First-principles data

Formula  Space group  Method  Result
orthorhombic Mg2Zn2SiGeO8  Imm2  rigid-ion Morse (force field)  volume of the unit cell 276.8 Å³; number of formula units Z 2; volume per atom 9.885 Å³
tetragonal ZrVSi  P4/nmm  DFT-r2SCAN  volume of the unit cell 97.87 Å³; number of formula units Z 2
monoclinic Ag2CdSnSe3S  Cm  r2SCAN+rVV10  volume of the unit cell 425.9 Å³; number of formula units Z 2
BaNb2V2O10  R-3m  DFT-r2SCAN  volume of the unit cell (hexagonal axes, 45 atoms) 717.3 Å³; volume per atom 15.94 Å³
tetragonal HfNi2Al5  I4/mmm  DFT-r2SCAN  volume of the unit cell (16 atoms) 228.0 Å³; volume per atom 14.25 Å³
Y2TiCo16  R3m  DFT-r2SCAN  volume of the unit cell (hexagonal axes, Z = 3) 731.3 Å³; volume per atom 12.83 Å³
TaNbC  P-3m1  DFT-r2SCAN  volume of the unit cell (Z = 2) 83.82 Å³
cubic Rb2WBr6  Fm-3m  DFT-r2SCAN  volume of the unit cell 1195 Å³; number of atoms in the cell 36; volume per atom 33.19 Å³